DFT results

1. rhombohedral SrCu6F8 in R-3: DFT-PBEsol volume of the unit cell (hexagonal axes, 45 atoms) 551.3 Å³, volume per atom 12.25 Å³
2. tetragonal Fe4CoPt5 in P4/mmm: DFT-PBEsol volume of the unit cell (10 atoms) 133.3 Å³
3. tetragonal Hf2Ge in I4/mcm: rev-vdW-DF2 volume of the unit cell 228.6 Å³, number of atoms in the cell 12, volume per atom 19.05 Å³
4. orthorhombic perovskite NaOsO3: PBE0 volume of the unit cell (20 atoms) 216.0 Å³